Calculated properties

compound; symmetry; case; functional; result; experiment
SCl; Aea2; -; r2SCAN+rVV10; "density 2.12 g/cm³; energy above competing phases 6 meV/atom; cohesive energy 2.46 eV/atom"; -
Rb2TeI2Cl4; P-1; -; r2SCAN+rVV10; "density 3.72 g/cm³; cohesive energy 2.66 eV/atom"; -
BaC6; R-3m; -; DFT (r2SCAN); "density 4.08 g/cm³; energy above competing phases -32 meV/atom; cohesive energy 6.96 eV/atom; states at Fermi level 0.21 per eV per atom"; -
W2Se3Te; P3m1; +1% biaxial strain in the (0001) plane, other dimensions held; PBE0@PBE; calculated smallest direct gap 2.251 eV; -
LiIn3; Pm-3m; -; DFT (PBE); bulk modulus 33 GPa; -
YGaN2; P3m1; -; DFT (PBEsol); "shear modulus (Hill average) 37.24 GPa; Young's modulus (Hill average) 102.0 GPa; elastic constant C11 188.1 GPa; elastic constant C12 91.75 GPa; elastic constant C13 106.7 GPa"; -
CsO3Cl; R3m; -; DFT (r2SCAN); calculated band gap 5.85 eV; -
In3AlN4; R-3m; -; DFT (r2SCAN); electron effective mass 0.14 electron masses; -
beta1-V2H; -; +3% biaxial strain in the (001) plane; DFT (PBE); "longest distance from H to its first shell of neighbours 1.799 Å; strain normal to the (001) plane -2.661 %"; -
TlHS; P21; -; HSE06+D3; formation energy -0.26 eV per atom; -
Li2TlCl3; Immm; -; hybrid DFT (HSE06); calculated band gap 4.62 eV; -
LaCN2; R-3m; -; r2SCAN+rVV10; formation energy -0.79 eV per atom; -
alpha-LiIO3; -; -; DFT (r2SCAN); "density 4.52 g/cm³; energy above competing phases -66 meV/atom; cohesive energy 3.27 eV/atom"; density = 4.5 g/cm³ (point group 6)
TaHfC2; P-3m1; -; DFT (PBEsol); "lowest optical phonon at the zone centre (negative if imaginary) 47.71 cm⁻¹; resistivity from phonons at 300 K (in the basal plane) 35.63 μΩ cm; resistivity from phonons at 300 K (along c) 29.39 μΩ cm; electron-phonon coupling constant λ 0.738; electrons' mean free path at 300 K 4.205 nm"; -
HgV2O6; P-1; -; r2SCAN, of the electrons alone, at long wavelengths; "birefringence 0.411; refractive index 2.223"; -
TlBiGe3Te5; R3m; -; r2SCAN+rVV10; formation energy -0.14 eV per atom; -